Simulation summary

Crystal & Space group & Functional & Remark & Magnetic moment per formula unit [μB] \\
\hline
TcCo$_{2}$Pd$_{2}$ & P6$_{3}$/mmc, no. 194 & r²SCAN & - & 0.00 \\
FeRh2Pt3 & P3m1 & r²SCAN & another spin order may be lower & 4.97 \\
HfZnP2 & P3m1 & HSE06 & - & 0.00 \\
Cs$_{4}$Cr$_{2}$S$_{5}$ & Cm, no. 8 & HSE06 & another spin order may be lower & 6.00 \\
Ir$_{2}$MnSn & I$\bar{4}$m2, no. 119 & r²SCAN & - & 0.00 \\
Cu$_{2}$ZnSiSe$_{2}$S$_{2}$ & C2, no. 5 & r²SCAN & - & 0.00 \\
Li2MnF6 & Cmmm & PBEsol & another spin order may be lower & 3.00 \\
Cd$_{5}$Se$_{4}$S & P3m1, no. 156 & r²SCAN+rVV10 & - & 0.00 \\
Li$_{8}$LaMg$_{48}$Sc$_{7}$O$_{64}$ & I4/mmm, no. 139 & r²SCAN & - & 0.00 \\
LiMnVF$_{6}$ & P321, no. 150 & r²SCAN+U & - & 3.00 \\
cesium tetrathiotungstate & Pnma, no. 62 & r²SCAN+rVV10 & - & 0.00 \\
Na$_{5}$LiSb$_{2}$ & P4/nmm, no. 129 & r²SCAN+rVV10 & - & 0.00 \\
KSb4O6Br & P6/mmm & r²SCAN+rVV10 & - & 0.00 \\
InMoO$_{2}$ & R$\bar{3}$m, no. 166 & r²SCAN+U & - & 0.00 \\
Y$_{2}$Ni$_{2}$S$_{5}$ & R32, no. 155 & r²SCAN+rVV10 & the magnetic order is undecided & 0.56 \\
BaTa2N4 & Cmcm & r²SCAN & - & 0.00 \\
TlMg$_{2}$H$_{2}$F$_{7}$ & Amm2, no. 38 & r²SCAN+rVV10 & - & 0.00 \\
MgCuZn$_{2}$O$_{4}$ & I$\bar{4}$2m, no. 121 & BEEF-vdW & another spin order may be lower & 1.00 \\
NiAu & R$\bar{3}$m, no. 166 & LDA & - & 0.39 \\
Hg$_{2}$CdTe$_{3}$ & Cc, no. 9 & r²SCAN+rVV10 & - & 0.00 \\
CaCo4(TeO3)4Cl2 & C2/c & HSE06+D3 & the magnetic order is undecided & 0.00 \\
BaCaGe & Pnma & r²SCAN & - & 0.00 \\
Ba$_{4}$AuCrO$_{6}$ & Cmcm, no. 63 & PBE+U & - & 0.00 \\
PdSeS & P3m1, no. 156 & r²SCAN+rVV10 & - & 0.00 \\